* CsVI3 [P6_3/mmc], v(I) (q = 0) defect, supercell of 30 atoms: HSE (remark: not the ground state) calculated widest DOS gap near the Fermi level EF 1.820 eV, calculated HOMO-LUMO gap 1.820 eV, net spin magnetisation per cell 19 Bohr magnetons, maximum local spin moment 3.026 Bohr magnetons
* Li8La7Ge10 [Cmmm]: r²SCAN minimum Ge–Ge interatomic distance 2.51 Å, minimum Li–Li interatomic distance 2.63 Å, Li–Ge nearest-neighbor distance 2.64 Å, La–Ge nearest-neighbor distance 3.19 Å, Li–La nearest-neighbor distance 3.19 Å
* Sr2YPtO6 [Fm-3m]: r²SCAN magnetic moment per atom 0.10 Bohr magnetons per atom
* RhPtZn [Cm]: r²SCAN average net Bader charge per Rh atom -0.09 e, average net Bader charge per Pt atom -0.49 e, average net Bader charge per Zn atom 0.59 e
* NbV2Si6 [C222]: r²SCAN calculated VBM–CBM gap 0.00 eV
* Sc5NiPd2 [Pbam]: r²SCAN number of 3d electrons per scandium atom in filled states 1.8, scandium 3d band centre (filled states only, Fermi level at zero) -1.79 eV, number of 3d electrons per nickel atom in filled states 8.9, nickel 3d band centre (filled states only, Fermi level at zero) -2.37 eV, number of 4d electrons per palladium atom in filled states 9.3, palladium 4d band centre (filled states only, Fermi level at zero) -3.66 eV
* Na3BiCl6 [R-3]: r2SCAN+rVV10 energy separation between the two highest valence bands 0.60 eV
* CsAgNpS3 [Cmcm]: r2SCAN+rVV10 square root of the a-axis mean-square displacement of Cs at 298 K 0.135 Å, square root of the b-axis mean-square displacement of Cs at 298 K 0.121 Å, rms vibrational amplitude of cesium in the c direction at 298 K 0.147 Å, square root of the a-axis mean-square displacement of Ag at 298 K 0.112 Å, square root of the b-axis mean-square displacement of Ag at 298 K 0.143 Å, rms vibrational amplitude of silver in the c direction at 298 K 0.094 Å
* N-Nb2O5 [C2/m], -2.4% biaxial strain in the (001) plane: r2SCAN+rVV10 (remark: doubtful: the cell isn't fully relaxed) elastic strain energy 19.36 meV/atom, average in-plane stress (tensile positive) -9.196 GPa
* Nb3Si [I-4], T = 600 K: r²SCAN (remark: metallic, and in good metals electrons carry most of the heat; the lattice part leaves out scattering by electrons, so may be too high) κph ∥ a 2.9 W/m·K, lattice thermal conductivity along the b axis 2.9 W/m·K, κL along c 4.3 W/m·K
* CaBiAlO4 [C2/m]: r²SCAN (remark: doubtful) directionally averaged hole effective mass (harmonic mean) 3.914 m₀
* CrSn2(001) surface [Fddd], Sn termination above Sn: r²SCAN E_vac − EF 4.38 eV